DFT results

compound  symmetry  case  method  volume per atom [Å^3/atom]
ordered Ge0.5Si0.5C  R3m, #160  (0001) in-plane biaxial strain of +3%  optB88-vdW  12.6
AlRe  P4/nmm, #129  -  r2SCAN  14.1